r2SCAN gives Mg6Pd2Pt (P-3m1) a mean Bader atomic volume of magnesium of 6.8 Å3, a mean Bader atomic volume of palladium of 41.1 Å3 and a mean Bader atomic volume of platinum of 34.2 Å3. r²SCAN+rVV10 predicts that USeI (Pmmn) has a mean Bader atomic volume of uranium of 23.5 Å3, a mean Bader atomic volume of selenium of 37.4 Å3 and a mean Bader atomic volume of iodine of 51.7 Å3.